First-principles data

compound, space group, functional, result
Sc2Mg, "Cmcm, orthorhombic", SOGGA, volume of the conventional unit cell 276.2 Å³; number of formula units Z 4
La2WO6, "I-42m, tetragonal", PET-OMAD-S (machine-learned potential), volume of the conventional unit cell (18 atoms) 305.5 Å³
InGe2Te3, "P-3m1, trigonal", r²SCAN, volume of the conventional unit cell (6 atoms) 166.1 Å³; volume per atom 27.68 Å³
Al2O3, "R-3, rhombohedral", rigid-ion Morse (force field), "volume of the conventional unit cell (hexagonal axes, Z = 6) 258.8 Å³"